Task: estimate the optB88-vdW result for CuNiSr₂ (#160).
Answer: unit cell volume (hexagonal axes) 344.8 Å³ and number of atoms in the cell 12